First-principles data

- gamma′-Co4N: AM05 unit cell volume 49.15 Å³, number of atoms in the cell 5
- ordered Bi2Se1.5Te1.5 (No. 8): PBE+D3(BJ) unit cell volume 601.2 Å³, number of atoms in the cell 20, volume per atom 30.06 Å³
- AlB2-type BaGa2: MACE-MPA-0 (machine-learned potential) unit cell volume (3 atoms) 87.72 Å³
- β-Hf: GGA-PBEsol unit cell volume (2 atoms) 42.62 Å³
- PtPd4Ag3Au (Imm2): PET-OMAD-S (machine-learned potential) unit cell volume 278.1 Å³, number of atoms in the cell 18
- Mn3AlC (No. 221): MACE-MPA-0 (machine-learned potential) unit cell volume 56.47 Å³, number of formula units Z 1
- rock salt ZrO (No. 225): r²SCAN+rVV10 unit cell volume (8 atoms) 94.96 Å³
- Sr2ZnAgP2 (No. 187): r²SCAN-L unit cell volume (6 atoms) 138.9 Å³
- K2CdZnP2 (P-6m2): r²SCAN unit cell volume 156.9 Å³, number of formula units Z 1
- Mg3CdTe4 (No. 121): r²SCAN+rVV10 unit cell volume 538.7 Å³, number of formula units Z 2
- Tl2CuVSe4 (No. 70): r²SCAN+rVV10 unit cell volume 1686 Å³, number of formula units Z 8
- Hg3Zn5S6Te2 (No. 156): HSE unit cell volume 389.5 Å³, number of formula units Z 1, volume per atom 24.35 Å³
- Cd4Hg2Se5S (No. 156): Stillinger-Weber (force field) unit cell volume (12 atoms) 328.1 Å³
- Cu3NpCl8 (No. 2): r²SCAN+rVV10 unit cell volume 269.9 Å³, number of formula units Z 1
- NbS2Cl2 (C2/m): RPBE (remark: it relaxed far from the starting structure) unit cell volume 589.8 Å³, number of atoms in the cell 20, volume per atom 29.49 Å³
- B1 GaP: GGA-PBEsol unit cell volume 131.8 Å³, number of atoms in the cell 8, volume per atom 16.48 Å³
- TlInZr2O6 (No. 38): MACE-MPA-0 (machine-learned potential) unit cell volume (20 atoms) 421.3 Å³, volume per atom 21.06 Å³
- Li7N2F (No. 166): HSE unit cell volume (hexagonal axes, 30 atoms) 306.6 Å³
- Pt2CuAgBi4 (P2/m): PET-MAD-S 1.6 (machine-learned potential) unit cell volume (Z = 1) 187.4 Å³
- Ni5Al3Si2 (No. 63): r²SCAN unit cell volume (40 atoms) 485.6 Å³
- Hf4NiRu3 (Pmmm): r²SCAN unit cell volume (8 atoms) 133.4 Å³
- Al3RhO6 (No. 8): r²SCAN+rVV10 unit cell volume 198.2 Å³, number of formula units Z 2
- IrGe (No. 62): AM05 unit cell volume (Z = 4) 123.2 Å³
- Ba5Hf12N18 (No. 162): LDA unit cell volume (35 atoms) 482.6 Å³
- CdSc2In (C2/m): GAM unit cell volume (Z = 2) 183.7 Å³
- Tb4IrAg (No. 216): r²SCAN unit cell volume (96 atoms) 2456 Å³
- VI3 (No. 12): r²SCAN+D3(BJ) unit cell volume (16 atoms) 567.4 Å³
- K2Mo3O10 (No. 15): r²SCAN unit cell volume 977.4 Å³, number of atoms in the cell 60
- FeNiCdPb (P4mm): PET-OMat-S (machine-learned potential) unit cell volume 69.54 Å³, number of atoms in the cell 4
- FeZr6Br14 (No. 64): r²SCAN+rVV10 unit cell volume 2464 Å³, number of formula units Z 4, volume per atom 29.33 Å³
- Li2H6SO3 (No. 38): SevenNet-0+D3(BJ) (machine-learned potential) unit cell volume 216.0 Å³, number of atoms in the cell 24
- Cu2HgSiTe2S2 (No. 5): r²SCAN unit cell volume (16 atoms) 372.6 Å³